With DFT-r2SCAN, we obtain for Cu3GaAl2Se6 (C2) a fixed-lattice dE_CBM/dT at 300 K of -0.16 meV/K, a ZPR_c at fixed lattice constants of -26 meV and a CB edge energy shift ΔEc at 300 K excluding lattice expansion of -62 meV.

With DFT-r2SCAN, we obtain for BaGe(AsO4)2 (C2/m) an electronic contribution to the dielectric constant of 3.11, an ε_ion of 6.93, an optical refractive index of 1.76, a linear birefringence of 0.035, a sub-gap reflectivity R of 0.076 and a clamped-ion polarisability of 16.6 Å³ per formula unit.

Calculations on Sb on Sn's site in Cu2CdSnTe4 (I-42m) with r2SCAN+rVV10 with HSE06 band edges yield a donor level (+/0) above Ev of 0.36 eV and a donor level (+/0) below Ec of 0.34 eV.

Calculations on the (001) surface of NH4V(NH3)O(PO4) (P21) (terminated by H over H, N and H) with r2SCAN+U+rVV10 yield a mean E_surf of 0.38 J m-2 and a mean direction-averaged surface stress (tensile positive) of -0.3 N/m.

With DFT-r2SCAN, we obtain for a dilute Cu solute in hexagonal MgB2 (remark: it replaces Mg) a solution energy referenced to the solute chemical potential at saturation of 1.43 eV and a change in volume on solute incorporation of -3.4 Å³ per solute atom.

Calculations on the (001) surface of Nb4As3 (Cmcm) with DFT-r2SCAN yield a γ_surf of 1.61 J m-2.

Calculations on LaPd2SnAs (P4/nmm) with DFT-r2SCAN yield a ratio of absorption cross-section to particle volume for a small sphere suspended in water at wavelengths of 400 to 700 nm of 21 μm²/μm³ and a ratio of absorption cross-section to particle volume for a small sphere suspended in water at wavelengths of 700 to 1350 nm of 7.1 μm²/μm³.

With r2SCAN+rVV10, we obtain for Hg4BeSe5 (I-4) (remark: may be too low, without LO-TO splitting) a phonon cut-off frequency ν_max of 461 cm^-1.

Calculations on the (10-10) surface of Ti3Ir2NiGa3 (P-62m) (12.3 Å film) with DFT-HSE06 yield a calculated bandgap energy of 0.00 eV.

With DFT-r2SCAN, we obtain for Sc4Mn4Si7 (I4/mmm) a ρ_calc of 4.41 g/cc. In experiments on it, the density is 4.44 g/cm³ (Zr4Co4Ge7 type, X-ray density, X-ray diffraction).

With r2SCAN with HSE06 band edges, we obtain for hydrogen at an interstitial site in BaLu2O4 (Pnma) a transition level (+/−) above Ev of 3.61 eV and a transition level (+/−) below Ec of 1.08 eV.

Calculations on CsLaCdBr6 (P-31c) with r2SCAN+rVV10 yield a VB1–VB2 splitting of 0.00 eV.

With r2SCAN+U, we obtain for Cu2MnFeO4 (P-1) a stabilisation energy of spiral magnetic order with respect to the lowest-energy collinear order of 0.0 meV per magnetic atom, a spin rotation per unit length along the spiral propagation direction of 0 ° per nm, a departure from collinearity between the closest mutually rotated neighbouring moments in the spiral of 0.00 deg and a fraction of the spin-twist energy cost canceled by competing exchange interactions of 50 %.

With DFT-r2SCAN, we obtain for Mn56Co31Hf13 glass (remark: a learned potential made the glass; some cells are partly ordered; this method failed its lab check) a vibrational thermal conductivity at 300 K of 0.65 W m-1 K-1.

Calculations on Sc2Ni6B (R-3m) with DFT-r2SCAN yield an electron occupation of the 3d subshell per scandium atom of 1.9, an occupied Sc 3d band center relative to the Fermi level of -3.08 eV, an electron occupation of the 3d subshell per nickel atom of 8.9, an occupied Ni 3d band center relative to the Fermi level of -2.48 eV, an electron occupation of the 2p subshell per boron atom of 2.9 and an occupied B 2p band center relative to the Fermi level of -4.83 eV.

Calculations on Sb17S27 (P1) with r2SCAN+rVV10 yield an enthalpy of formation of -0.24 eV atom⁻¹.